With GGA-PBEsol, we obtain for LuPt2B (space group P6222) a cell volume of 185.9 Å³, a number of formula units Z of 3 and a volume per atom of 15.49 Å³.

With r²SCAN, we obtain for monoclinic La2BaF8 (space group C2/m, no. 12) a cell volume of 328.5 Å³, a number of atoms in the cell of 22 and a volume per atom of 14.93 Å³.

With PET-MAD-S 1.6 (machine-learned potential), we obtain for tetragonal GaP (gallium phosphide) (space group I-4m2, no. 119) a cell volume of 66.11 Å³ and a number of formula units Z of 2.

With GGA-PBE, we obtain for tetragonal InLaAs (space group I41md, no. 109) a cell volume (12 atoms) of 339.0 Å³.